First-principles data

r2SCAN gives the NdSc(BO3)2 (01-12) surface (R-3, No. 148) (against: SiC) (remark: 4f levels left out) a surface ionisation energy I at the semilocal level of 7.90 eV and an E_vac − E_CBM (semilocal DFT) of 2.78 eV.